{"formula": "Nb₂V₅Mo₄", "sg": "P1̄", "xc": "r²SCAN", "interband ε2 (0.5 eV)": 123, "interband ε2 (0.75 eV)": 58, "interband ε2 (1 eV)": 38, "interband ε2 (1.25 eV)": 33, "interband ε2 (1.5 eV)": 31, "interband ε2 (2 eV)": 28}
{"formula": "Sc₄V₂O₉", "sg": "P3̄c1", "xc": "HSE06, on the structure from r2SCAN+U", "electronic permittivity": 4.42}
{"formula": "Mg₂Al₇", "sg": "P3̄1m", "case": "(21̄1̄1) surface", "xc": "r²SCAN", "surface energy [J/m2]": 0.76}
{"formula": "Cr6GaSi", "sg": "Pm-3", "xc": "r²SCAN", "remark": "With all its spins parallel, the crystal lies 53 meV per spin above this order in r2SCAN, which is far less than in the model. So its spins don't follow the model, and none of these values can be relied on", "Curie Weiss temperature [K]": -3430}
{"formula": "Mg₃₀ZnFeO₃₂", "sg": "P4/mmm", "case": "at T = 300 K", "xc": "r2SCAN+U", "cubic forces at classical thermal displacements percent of harmonic": 12, "four phonon percent of heat carrying phonons scattering": 4}
{"formula": "YZn₃", "sg": "Pnma", "xc": "r²SCAN", "wavelength (dip in reflectance) [nm]": 500, "reflectance (dip in reflectance) [%]": 53}
{"formula": "Y₅In₂Bi", "sg": "I4/mcm", "xc": "r²SCAN", "bulk modulus [GPa]": 58}
{"formula": "Ca₅Bi₃F", "sg": "I4/mcm", "case": "Biᵢ", "xc": "HSE06", "remark": "further charges may be stable", "transition level above valence band (0/-1) [eV]": 0.00, "transition level below conduction band (0/-1) [eV]": 0.42}
{"formula": "BaPd3Sb4", "sg": "Cmcm", "case": "(100) surface", "xc": "r²SCAN", "work function [eV]": 3.93}
{"formula": "F-43m GaN(110) on F-43m ScPdSb(110)", "xc": "r2SCAN+rVV10 with HSE06 band edges", "valence offset (film less substrate) [eV]": -2.18, "conduction offset (film less substrate) [eV]": 0.424}
{"formula": "CdGaAlSeS₂Te", "sg": "P1", "xc": "r²SCAN", "static dielectric constant": 9.3}
{"formula": "TaMnIrPt", "sg": "Pmmm", "xc": "r2SCAN + spin-orbit coupling", "orbital moments (spins along b, Ta) [μB]": -0.056, "orbital moments (spins along b, Mn) [μB]": 0.027, "orbital moments (spins along c, Ta) [μB]": -0.047}